Computed values

HgCdGeS4 (I-4) by HSE06+D3 → atomic volume 24.0 Å³ per atom
CePdAs (P63/mmc) by DFT-r2SCAN → C_abs/V of a small sphere in water (400–700 nm) 13 μm²/μm³, C_abs/V of a small sphere in water (700–1350 nm) 1.7 μm²/μm³
a-Si0.79B0.21O0.74N0.77 by r²SCAN with HSE06's shift (remark: a learned potential made the glass) → calculated Tauc optical gap 4.918 eV, refractive index at 633 nm 1.776
In3Te2Se2 (C2/m) by r²SCAN+rVV10 → In 5s PDOS at EF (states/eV/In atom) 0.17, In 5p PDOS at EF (states/eV/In atom) 0.067, Te 5s PDOS at EF (states/eV/Te atom) 0.011, Te 5p PDOS at EF (states/eV/Te atom) 0.19, Se 4p PDOS at EF (states/eV/Se atom) 0.12